Simulation summary

| formula | symmetry | theory | remark | formation energy from the elements [eV atom⁻¹] | experiment |
|---|---|---|---|---|---|
| CuBO2 | I-4 | r2SCAN meta-GGA | - | -1.53 | - |
| Ca8Pd | Fm-3m | r2SCAN meta-GGA | - | -0.18 | - |
| Ag5SbSe4 | C2/m | r2SCAN meta-GGA | - | -0.10 | - |
| ScCu2P2 | P-3m1 | r2SCAN meta-GGA | - | -0.77 | - |
| NbAu | P21/m | RPA@r²SCAN | - | -0.11 | - |
| Cs4Ge(P2S6)2 | C2/c | r²SCAN+rVV10 | - | -0.84 | - |
| Pb4Sn2SeSTe4 | C2 | GGA-PBEsol | doubtful: it relaxed to a cell whose proportions differ from the given one's by over 8% | -0.38 | - |
| SrIrIn | Pnma | HSE06 hybrid DFT | - | -0.39 | - |
| Al5PAs2Sb2 | R3m | PET-MAD-S 1.6 (machine-learned potential) | - | -0.44 | - |
| Zr2V4Ga3C3 | C2/c | r2SCAN meta-GGA | - | -0.72 | - |
| ZnSiSb2 | I-42d | GGA-PBEsol | - | 0.05 | - |
| BaCoS2O8 | C2/m | r²SCAN+rVV10 | - | -1.98 | - |
| LuMoO4Cl | P-1 | BEEF-vdW | - | -2.57 | - |
| CaMg2Cu | Cmcm | r2SCAN meta-GGA | - | -0.12 | - |
| Sc2RhIn | P4/mmm | r2SCAN meta-GGA | - | -0.79 | - |
| Mg2Hg5Te7 | R3m | r²SCAN+rVV10 | doubtful: it includes the strain energy of another functional's geometry | -0.40 | - |
| Cs2RbVOF5 | I4mm | GGA-PBEsol | - | -2.83 | - |
| K2GaPuBr6 | P2_1/c | r²SCAN+U | - | -1.71 | - |
| SrBr2 (strontium bromide) | P6_3/mmc | SevenNet-l3i5 (machine-learned potential) | - | -2.04 | SrBr2 (P4/n): formation enthalpy -171 kcal/mol (298 K) |
| Ga2AlSb2As | C222_1 | rev-vdW-DF2 | - | -0.22 | - |
| PrY3S6 | P21/m | r2SCAN meta-GGA | - | -2.42 | - |
| AlSbO4 (aluminum antimonate) | P3_121 | r²SCAN+D4 | - | -2.08 | - |
| CsAcHgSe3 | Cmcm | r²SCAN+rVV10 | - | -1.51 | - |
| ordered HgSe0.8Te0.2 | R3m | DFT-LDA | - | -0.18 | - |
| Sr4Al2O6(O2) | P1 | r2SCAN meta-GGA | - | -2.87 | - |
| K2BaOsO5 | Immm | r2SCAN meta-GGA | - | -1.89 | - |
| AlGe2Si2As | P3m1 | HSEsol | - | -0.16 | - |
| NbPtSi | P-62m | r2SCAN meta-GGA | - | -0.81 | - |
| Ba3CaGe2O8 | P-3m1 | r2SCAN meta-GGA | - | -2.75 | - |
| WMn2B4 | Immm | r2SCAN meta-GGA | - | -0.39 | - |
| TbInS2 | R-3m | GGA-PBEsol | - | -1.40 | - |
| MgCrCl6 | R-3 | GGA-PBEsol | - | -1.23 | - |